Computed values

| Crystal | Space group | Theory | H2S adsorption energy ΔE_ads in the molecular state from r2SCAN [eV] |
|---|---|---|---|
| L12 FePt3 (111) | Pm-3m | r2SCAN | -0.77 |